Calculated properties

The La 3d core level of La3NbO7 (space group Cmcm) (reference: fcc lanthanum, in space group 225) was studied in DFT (r2SCAN), where its ΔBE (initial-state contribution) equals -3.64 eV.

The Cu(2p) photoemission peak of Cu$_2$MgO$_3$ (space group Pmmn, no. 59) (reference: copper, in space group 225) was studied in DFT (r2SCAN) (remark: Divalent Cu's line probably comes out about 2 eV too low, so even the shift's sign may be wrong), where its ΔBE (initial-state contribution) equals -0.60 eV.